Computed values

1. PdPtTe2 [No. 12]: SOGGA volume of the conventional unit cell 167.2 Å³, number of formula units Z 2, volume per atom 20.90 Å³
2. B6N5P [No. 187]: MACE-MPA-0+D3(BJ) (machine-learned potential) volume of the conventional unit cell 117.1 Å³, number of formula units Z 1
3. CuHg(SeO3)2 [No. 14]: r2SCAN+U volume of the conventional unit cell 592.4 Å³, number of formula units Z 4, volume per atom 14.81 Å³
4. SnPb4S2Te3 [No. 8]: optB86b-vdW volume of the conventional unit cell 608.8 Å³, number of atoms in the cell 20
5. Cu4Al3Sn3 [No. 156]: MACE-MPA-0 (machine-learned potential) volume of the conventional unit cell (10 atoms) 185.3 Å³, volume per atom 18.53 Å³
6. Sc3GaInN5 [No. 42]: PET-OMat-S+D3(BJ) (machine-learned potential) volume of the conventional unit cell (40 atoms) 451.7 Å³
7. In4Se3S [No. 221]: DFT-LDA volume of the conventional unit cell (8 atoms) 186.9 Å³, volume per atom 23.37 Å³
8. LiNiPt2O6 [C2/m]: r2SCAN meta-GGA volume of the conventional unit cell 229.8 Å³, number of formula units Z 2
9. Zr3Ir2Cu [No. 123]: r2SCAN meta-GGA volume of the conventional unit cell (6 atoms) 106.0 Å³
10. LiBH4 [Pmn21]: r2SCAN meta-GGA volume of the conventional unit cell (12 atoms) 102.2 Å³
11. YLF (LiYF4): PBE0 volume of the conventional unit cell 287.5 Å³, number of atoms in the cell 24
12. Sr2Y2CP2 [P-6m2]: DFT (PBEsol) volume of the conventional unit cell (Z = 1) 183.5 Å³
13. SbTaC2 [No. 186]: DFT (PBE) (remark: doubtful) volume of the conventional unit cell 163.2 Å³, number of formula units Z 2
14. Sr2Cu2In [Immm]: r2SCAN+rVV10 volume of the conventional unit cell (Z = 2) 250.5 Å³, volume per atom 25.05 Å³
15. LaCuO3 [No. 167]: BEEF-vdW volume of the conventional unit cell (hexagonal axes, Z = 6) 361.5 Å³
16. Mn2(SO4)3 [Pbcn]: r2SCAN+U volume of the conventional unit cell 857.5 Å³, number of formula units Z 4